First-principles data

With r²SCAN+SOC, we obtain for neutral antisite Nb on the Al sublattice in Nb$_{8}$Al (space group Fmmm, no. 69) (Al-rich environment, 36 atoms per supercell) (remark: doubtful: it includes the strain energy of another functional's geometry) a defect formation enthalpy ΔH$_{f}$ of 0.53 eV.
With MACE-MPA-0 (machine-learned potential), we obtain for a neutral vacant Bi site (next to 3 Bi and 3 Se) in SnBiSe (space group P3m1, no. 156) (24-atom host supercell, chemical potentials taken from the elemental phases) (remark: doubtful: it includes the strain energy of another functional's geometry) a defect formation enthalpy ΔH$_{f}$ of 0.53 eV.